Computed values

LDA run on Sr4TiSnO8 (C2/m) (remark: doubtful: it includes the strain energy of another functional's geometry) finished: heat of formation = -3.14 eV/atom
r2SCAN+D3(BJ) run on Na2AsPS4 (P1), +2% uniaxial strain along [001] finished: calculated bandgap energy = 1.71 eV
HSE06 run on VRu4Ge3 (I4/mmm), (100) surface, 6.3 Å film finished: magnetic moment per atom = 0.01 Bohr magnetons per atom
r²SCAN run on ordered Hf₂.₅Ti₂.₅Ge₃ (Amm2) finished: Bader partial charge averaged over Hf sites = 1.13 e, Bader partial charge averaged over Ti sites = 1.10 e, Bader partial charge averaged over Ge sites = -1.86 e
r2SCAN+U run on O₁₂Sn₃Sr₄V (Fmmm) finished: mean Sr Bader volume = 16.4 Å³, mean Sn Bader volume = 9.1 Å³, mean V Bader volume = 6.8 Å³, mean O Bader volume = 13.2 Å³
r2SCAN + spin-orbit coupling run on Al₂F₂O₄Si (Pnma), free carriers (electrons) finished: S (600 K, doping 1e+18 cm⁻³) = -482 μV K⁻¹, S (600 K, doping 1e+19 cm⁻³) = -287 μV K⁻¹, S (600 K, doping 1e+20 cm⁻³) = -116 μV K⁻¹
r²SCAN run on CaGe₂Pd₇ (I4/mmm) finished: interband ε2 at 3 eV = 11, interband ε2 at 5 eV = 6.0
r²SCAN run on CuSi (Immm) finished: average volume per atom = 13.8 A^3/atom
r²SCAN run on Fe₆GaGe(112) surface (P4/mmm), Fe₆GaGe termination above Fe₆GaGe finished: out-of-plane displacement of outer iron atoms (positive away from the slab centre) = -0.06 Å, out-of-plane displacement of outer gallium atoms (positive away from the slab centre) = 0.27 Å, out-of-plane displacement of outer germanium atoms (positive away from the slab centre) = 0.26 Å
r²SCAN run on ordered Ba₀.₅Ca₀.₅LaIn₂ (R3̄m) finished: shear modulus = 18.1 GPa, Young's modulus E = 46.9 GPa, Poisson's ratio (μ) = 0.30, crystallographic density Dx = 5.87 g/cm³, bulk modulus = 38.4 GPa, Ranganathan–Ostoja-Starzewski anisotropy index = 2.7
PBEsol run on As₂CdSr₂(100) surface (Cmc2₁), film thickness 4.4 Å finished: conduction band minimum below the vacuum level = 2.87 eV
r2SCAN+U run on FeO₆Sb₂ (P4₂/mnm) finished: partial DOS of Fe 3d states at EF per eV and Fe atom = 0.16, partial DOS of Sb 5s states at EF per eV and Sb atom = 0.002, partial DOS of Sb 5p states at EF per eV and Sb atom = 0.00, partial DOS of O 2p states at EF per eV and O atom = 0.002
PBEsol+D3(BJ) run on CaSb₃ (C2/m), neutral Sb vacancy (V_Sb) (5-fold site), 32-atom host supercell finished: average DOS within approximately ±0.4 eV of the Fermi level = 0.271 states/eV per atom
r2SCAN+rVV10 shifted to the HSE06 gap run on AgBr₅RbSc (C2/c) finished: refractive index n (λ → ∞) = 1.90, high-frequency dielectric constant ε∞ = 3.61, n at 589 nm = 1.97, zero-frequency electronic birefringence Δn(0) = 0.047, Δn(589 nm) = 0.060, Abbe value = 18
r²SCAN run on FePd₆Y (P4/mmm) finished: average interband contribution to Im(ε) in the 800–2500 nm range = 37
PET-OMat-S (machine-learned potential) run on As₂CoRh (P3̄m1) finished: VRH shear modulus G = 50.81 GPa, Hill-averaged Young's modulus = 136.6 GPa, energy relative to the P21/m phase = 43.87 meV per atom, Poisson's ratio νH in the Hill approximation = 0.344, polycrystalline P-wave velocity = 4.993 km s⁻¹, aggregate shear-wave velocity VS = 2.435 km s⁻¹